Calculated properties

Within PET-OMat-S (machine-learned potential), Au4HfMg2ScSr2 (C222) (using the Sr2Mg2HfScPt4 cell parameters) is found to have a lowest optical phonon frequency at Γ (imaginary shown as negative) of 47.31 cm⁻¹.